formula  symmetry  theory  result
Y3CoCu2  Pnma  r2SCAN  nearest neighbours (Co–Cu) 2.38 Å; nearest neighbours (Y–Co) 2.77 Å
Tl₂GaTiCl₆  P1̄, no. 2  r²SCAN+U+rVV10  nearest neighbours (Ti–Cl) 2.42 Å; nearest neighbours (Ga–Cl) 2.89 Å; nearest neighbours (Tl–Cl) 3.17 Å
Nb₂PdPt  Cmmm, no. 65  r2SCAN  nearest neighbours (Nb–Nb) 2.80 Å; nearest neighbours (Pd–Pd) 2.80 Å; nearest neighbours (Pt–Pt) 2.80 Å
SrPdCu  P6̄m2, no. 187  r2SCAN  nearest neighbours (Pd–Cu) 2.49 Å; nearest neighbours (Sr–Pd) 3.26 Å
Pd₄Cu₅  Immm, no. 71  r2SCAN  nearest neighbours (Cu–Cu) 2.44 Å; nearest neighbours (Pd–Cu) 2.57 Å
SnSeS  P63mc  r²SCAN+rVV10  nearest neighbours (Sn–S) 2.60 Å; nearest neighbours (Sn–Se) 2.68 Å
C₅H₈Cl₃MnNO  P2₁/c, no. 14  r²SCAN+rVV10  nearest neighbours (H–O) 0.98 Å; nearest neighbours (N–H) 1.03 Å; nearest neighbours (H–C) 1.08 Å; nearest neighbours (H–Cl) 2.18 Å; nearest neighbours (Mn–O) 2.21 Å; nearest neighbours (Mn–Cl) 2.48 Å
Rb₂Li₁₄Sn₃O₁₄  Immm, no. 71  r2SCAN  nearest neighbours (Li–O) 1.88 Å; nearest neighbours (Sn–O) 2.05 Å; nearest neighbours (Rb–O) 3.02 Å
BiBO3  P2/c  r2SCAN  nearest neighbours (B–O) 1.36 Å; nearest neighbours (Bi–O) 2.28 Å
Zr₄Pt₂In₅  P2/m, no. 10  r2SCAN  nearest neighbours (Pt–Pt) 2.74 Å; nearest neighbours (Zr–Pt) 2.75 Å; nearest neighbours (Pt–In) 2.84 Å; nearest neighbours (In–In) 2.95 Å
Sr2MgPt4Zn3  P-4m2  r2SCAN  nearest neighbours (Pt–Zn) 2.53 Å; nearest neighbours (Mg–Pt) 2.62 Å; nearest neighbours (Sr–Zn) 3.25 Å
CeAg₃F₇  Cm, no. 8  r2SCAN  nearest neighbours (Ce–F) 2.21 Å; nearest neighbours (Ag–F) 2.31 Å
orthorhombic perovskite sodium iron trifluoride  -  r²SCAN+U  nearest neighbours (Fe–F) 2.00 Å; nearest neighbours (Na–F) 2.25 Å
Tl3NpTe4  Cmmm  r²SCAN+rVV10  nearest neighbours (Np–Te) 3.08 Å; nearest neighbours (Tl–Te) 3.22 Å
BaGaSn  P3m1, no. 156  r2SCAN  nearest neighbours (Ga–Sn) 2.71 Å; nearest neighbours (Ba–Ga) 3.46 Å
Sr₂NiRhCu₆  R3̄, no. 148  r2SCAN  nearest neighbours (Cu–Cu) 2.43 Å; nearest neighbours (Ni–Cu) 2.44 Å; nearest neighbours (Rh–Cu) 2.45 Å; nearest neighbours (Sr–Rh) 2.88 Å
ZnBe₂Te₃  Cc, no. 9  r2SCAN  nearest neighbours (Be–Te) 2.44 Å; nearest neighbours (Zn–Te) 2.62 Å
MnFeNb₄O₁₂  P2₁, no. 4  r²SCAN+U  nearest neighbours (Nb–O) 1.80 Å; nearest neighbours (Fe–O) 2.09 Å; nearest neighbours (Mn–O) 2.13 Å
V5O9  P1  r²SCAN+U  nearest neighbours (V–O) 1.71 Å
LiInSiO4  Pnma  r2SCAN  nearest neighbours (Si–O) 1.61 Å; nearest neighbours (In–O) 2.11 Å; nearest neighbours (Li–O) 2.15 Å
MgH₄S₂Cl₂  C2/m, no. 12  r²SCAN+rVV10  nearest neighbours (H–S) 1.34 Å; nearest neighbours (Mg–Cl) 2.43 Å
AgZn₁₅  P6̄m2, no. 187  r2SCAN  nearest neighbours (Zn–Zn) 2.70 Å; nearest neighbours (Ag–Zn) 2.72 Å
VOI₂  Immm, no. 71  r²SCAN+U+rVV10  nearest neighbours (V–O) 1.81 Å; nearest neighbours (V–I) 2.78 Å
LiCuV₄O₁₂  C2, no. 5  r2SCAN  nearest neighbours (V–O) 1.62 Å; nearest neighbours (Cu–O) 1.95 Å; nearest neighbours (Li–O) 2.01 Å
Sr₃In₂P₄  C2/c, no. 15  r²SCAN+rVV10  nearest neighbours (In–P) 2.54 Å; nearest neighbours (Sr–P) 2.97 Å
LaOsSi₃  I4mm, no. 107  r2SCAN  nearest neighbours (Os–Si) 2.36 Å; nearest neighbours (La–Si) 3.13 Å
Ca5Ga6O14  Cmc21  r2SCAN  nearest neighbours (Ga–O) 1.80 Å; nearest neighbours (Ca–O) 2.28 Å
Zr₂Pt₃CuSi₄  P4̄m2, no. 115  r2SCAN  nearest neighbours (Pt–Si) 2.37 Å; nearest neighbours (Cu–Si) 2.42 Å; nearest neighbours (Zr–Si) 2.88 Å
Pb₆O₄(BO₃)(NO₃)  Pmmn, no. 59  r²SCAN+rVV10  nearest neighbours (N–O) 1.25 Å; nearest neighbours (B–O) 1.37 Å; nearest neighbours (Pb–O) 2.21 Å
Pd2Ag  I4/mmm  r2SCAN  nearest neighbours (Ag–Ag) 2.78 Å; nearest neighbours (Pd–Pd) 2.78 Å
Nb7Ir6  R-3m  r2SCAN  nearest neighbours (Ir–Ir) 2.59 Å; nearest neighbours (Nb–Nb) 2.60 Å; nearest neighbours (Nb–Ir) 2.61 Å
SrLa₂ZrO₆  R3, no. 146  r2SCAN  nearest neighbours (Zr–O) 2.09 Å; nearest neighbours (La–O) 2.34 Å; nearest neighbours (Sr–O) 2.42 Å